Calculated properties

CaAgScTe3 in P21/m | r2SCAN+rVV10 | energy spacing of the two uppermost valence bands 0.14 eV
hexagonal intermetallic SrCuBi in P6_3/mmc, (11-24) slab | r2SCAN+rVV10 | surface formation energy 0.8 J m⁻²
tetragonal intermetallic Mg3Pd12Al in P4/mmm | DFT (r2SCAN) | reflectance at a wavelength of 450 nm 60 % | reflectance at a wavelength of 550 nm 60 % | reflectance at a wavelength of 633 nm 59 % | reflectance at a wavelength of 650 nm 59 %
tetragonal scandium aluminum arsenide Sc5Al2As in I4/mcm | DFT (r2SCAN) | C11 148 GPa | C12 22.6 GPa | C13 56.8 GPa | C33 98.2 GPa | C44 61.8 GPa | C66 46.3 GPa
hexagonal ordered W0.875Mo0.125Se2 in P-6m2 | r2SCAN+rVV10 and r2SCAN | main Raman peak position 254 cm^-1 | area percentage of the strongest Raman peak 69 | scattering efficiency of the strongest Raman line 2800 ×10⁻⁹ per cm per sr | differential Raman cross section per unit volume summed over all lines 4100 ×10⁻⁹ per cm per sr | ⟨ε_∞⟩ 11.86
monoclinic potassium molybdenum chloride K2MoCl6 in C2/m | r2SCAN+U+rVV10 | mean Mo spin magnetic moment including the spin polarization it induces 2 Bohr magnetons
hexagonal W2MoSe2S4 in P-6m2, Se antisite on the S site, Wyck. 2h, x/a = 1/3, y/b = 2/3, z/c = 0.25, growth limit with the lowest defect E_f | r2SCAN+rVV10 with HSE06 band edges | formation energy at the VBM for charge state 0 -0.02 eV
orthorhombic barium nickel scandium sulfide BaNiSc2S4 in Cmcm | DFT (r2SCAN) | EFG V_zz (Ba) -6.52 ×10²¹ V/m² | Ba quadrupolar asymmetry parameter η_Q 0.26 | modulus of the barium nuclear quadrupole coupling e²Qq/h 37.2 MHz | highest zero-field quadrupole resonance frequency of the Ba nuclei 18.8 MHz | EFG V_zz (Ni) 2.84 ×10²¹ V/m² | Ni quadrupolar asymmetry parameter η_Q 0.07
PdAuSn8 in P2/c, 2 + 2 superlattice | DFT (r2SCAN) | density 8.377 g/cm³ | average nearest-neighbor distance 2.828 Å | lattice constant a 6.700 Å | length of lattice vector b 13.02 Å | unit cell dimension c 6.517 Å | β (conventional cell) 119.1 deg
MgCd2ZnO4 in C2/m, (010) surface, 4.7 Å film | HISS | calculated direct gap E_g,dir 1.278 eV
monoclinic NH4Gd(C2O4)2·H2O in P2/c | r2SCAN+rVV10 | phonon free energy F_ph(50 K) 171 meV per atom | phonon free energy F_ph(100 K) 170 meV per atom | phonon free energy F_ph(200 K) 163 meV per atom | phonon free energy F_ph(298 K) 150 meV per atom | phonon free energy F_ph(600 K) 88 meV per atom | phonon free energy F_ph(1000 K) -36 meV per atom
triclinic C9H12N2O3 in P-1 | r2SCAN+rVV10 | calculated band gap 3.6 eV
hexagonal barium bismuth iron oxide Ba4BiFe5O13 in P6_3mc, (10-10) slab | DFT (r2SCAN) | surface formation energy 1.1 J m⁻²
triclinic ordered Rb3.5Li0.5Hf11Te24 in P1 | hybrid DFT (HSE06) | calculated smallest direct gap 0.38 eV
amorphous silicon aluminum oxynitride (Al/(Si+Al) = 0.2, N/(N+O) = 0.32) | a learned potential | density 2.622 g/cm³ | atom density 78.539 atoms/nm³ | mean cationic coordination number 4.019
orthorhombic strontium silver silicide SrAgSi2 in Cmcm | DFT (r2SCAN) | average Sr Bader charge 1.37 e | average Ag Bader charge -0.34 e | average Si Bader charge -0.52 e
monoclinic thallium plutonium sulfide Tl2PuS3 in P2_1/m | r2SCAN+rVV10 | splitting between the top valence band and the next same-spin band 0.01 eV
YZrNO2 in I212121, at 4 GPa | DFT-PBEsol | V/N 13 Å³/atom
monoclinic calcium gallium rhodium oxide Ca2GaRhO6 in P2_1/c | DFT (r2SCAN) | modulus of the gallium nuclear quadrupole coupling e²Qq/h 6.17 MHz | highest zero-field quadrupole resonance frequency of the Ga nuclei 3.50 MHz | EFG V_zz (Rh) 6.07 ×10²¹ V/m² | Rh quadrupolar asymmetry parameter η_Q 0.62
hexagonal intermetallic Ca2Ir3Al in P6_3/mmc | DFT (r2SCAN) | B_0 138 GPa
Na4SiGeO6 in Cm, 1 + 1 superlattice | evGW0@r2SCAN | calculated band gap 6.7 eV
Pnnm InS(010) on P21/m In6S7(001) | r2SCAN+rVV10 | work of separation (WoS) 0.753 J m⁻² | shortest nearest-neighbour distance across the interface 2.52 Å | interface dipole potential step ΔV 1.25 eV
hexagonal intermetallic Sc2Sn in P6_3/mmc | MS0 | DOS near E_F (about ±0.2 eV) 1.420 states/eV per atom
monoclinic Ge2SbSe3 in P2_1/m, for T = 600 K | r2SCAN+rVV10 | median mean free path (MFP) of heat-conducting phonons 7.5 nm | median group speed of heat-conducting phonon modes 1.7 km/s | median lifetime of heat-carrying phonons 3.7 ps
cubic Ca2Si | hybrid DFT (HSE06) | calculated band gap 1.0 eV [expt.: Ca2Si (Pnma): band gap = 0.9 eV (298 K, from conductivity slope or optical absorption edge, not stated which)]
cubic intermetallic YMgCo4 in F-43m | DFT (r2SCAN) | net magnetization 0.9 μB per atom
V3B2 in P4/mbm | DFT (r2SCAN) | B_0 270 GPa
NaZn(OH)3·3H2O in P-1 | r2SCAN+rVV10 | energy above the convex hull 8 meV per atom | cohesive energy per atom 3.63 eV/atom | density 2.27 g/cm³
monoclinic rubidium sodium uranium chloride Rb2NaUCl6 in P2_1/c | r2SCAN+U | VBM offset between the two spin channels 3.40 eV | opposite-spin conduction band edge above the CBM 0.14 eV
tetragonal ordered AmZr0.5Ti0.5O3 in I4/m | r2SCAN+U | net magnetization 1.4 μB per atom
tetragonal ordered In0.5Al0.5As0.25Sb0.75 in P-4m2 | DFT-PBEsol (remark: doubtful: the gap is so narrow that the bands may be crossed or inverted) | calculated band gap 0.1 eV
monoclinic ordered Sn0.5Ge0.5As0.75P0.25 in C2 | DFT (r2SCAN) | V/N 25 Å³/atom